Calculated properties

DFT-r2SCAN gives Ti2Cu5In (space group P4/mmm) a volume of the unit cell (Z = 1) of 113.2 Å³.
LDA+U predicts that CdZrSeO6 (space group P312) has a unit cell volume of 106.9 Å³, a number of atoms in the cell of 9 and a volume per atom of 11.88 Å³.
r2SCAN+rVV10 gives SrAs (space group P-62m) a conventional cell volume of 366.2 Å³ and a number of formula units Z of 6.
TPSS predicts that HfTaB2 (space group P4/mmm) has a cell volume V (4 atoms) of 51.43 Å³ and a volume per atom of 12.86 Å³.
DFT-r2SCAN gives MoCr2MnAl2 (space group P4mm) a volume of the unit cell (6 atoms) of 83.82 Å³ and a volume per atom of 13.97 Å³.
DFT-PBEsol predicts that In3Hg5O4 (space group Cm) has a unit-cell volume (Z = 2) of 509.0 Å³ and a volume per atom of 21.21 Å³.
PET-OMAD-S+D3(BJ) (machine-learned potential) predicts that cubic BaF2 has a unit cell volume (12 atoms) of 228.9 Å³.
DFT-r2SCAN gives Li2Ta2SeS3 (space group P3m1) a conventional cell volume of 129.9 Å³, a number of formula units Z of 1 and a volume per atom of 16.24 Å³.
r2SCAN+rVV10+SOC predicts that Rb2TlInBr4 (space group P2/m) has a volume of the unit cell (Z = 1) of 302.9 Å³.
r2SCAN+rVV10 gives GaC3NH12 (space group R3m) a volume of the conventional unit cell (hexagonal axes) of 466.7 Å³ and a number of atoms in the cell of 51.
revPBE predicts that SrO2 (space group I4/mmm) has a cell volume V (6 atoms) of 90.60 Å³.
DFT-PBEsol predicts that Hf2ZnCu (space group P4/mmm) has a cell volume of 67.25 Å³ and a number of atoms in the cell of 4.
PET-MAD-S 1.6 (machine-learned potential) gives FeB-type ZrGe a cell volume V of 151.4 Å³ and a number of formula units Z of 4.
SevenNet-l3i5 (machine-learned potential) gives BaAgPbGa2 (space group Imm2) a unit cell volume (Z = 2) of 266.0 Å³.
DFT-r2SCAN gives Ta12O29 (space group C2/m) a conventional cell volume of 1143 Å³ and a number of formula units Z of 2.
DFT-PBEsol predicts that RbYCdN2 (space group P222) has a unit-cell volume (Z = 2) of 241.0 Å³ and a volume per atom of 24.10 Å³.
HISS+SOC predicts that YCuIn3 (space group Fmm2) has a cell volume of 450.5 Å³, a number of atoms in the cell of 20 and a volume per atom of 22.53 Å³.
r2SCAN+rVV10 gives CaPdSi (space group P21/c) a unit cell volume of 232.1 Å³ and a number of formula units Z of 4.
DFT-r2SCAN gives Cr3VS6 (space group R3) a unit-cell volume (hexagonal axes, Z = 3) of 516.3 Å³ and a volume per atom of 17.21 Å³.
DFT-PBE predicts that Al2InGa5As8 (space group Cm) has a volume of the unit cell of 779.6 Å³ and a number of atoms in the cell of 32.
DFT-r2SCAN predicts that GdRhF6 (space group R-3) has a volume of the unit cell (hexagonal axes) of 358.1 Å³ and a number of formula units Z of 3.
DFT-PBEsol gives Na9Ga4 (space group Cmcm) a unit cell volume of 1343 Å³, a number of atoms in the cell of 52 and a volume per atom of 25.82 Å³.
non-SCC DFTB (tight binding) gives quartz (SiO2) (space group P3221) a volume of the unit cell (9 atoms) of 110.7 Å³.
MACE-MPA-0 (machine-learned potential) predicts that AlPTe2Se2 (space group P1) has a cell volume (6 atoms) of 188.2 Å³.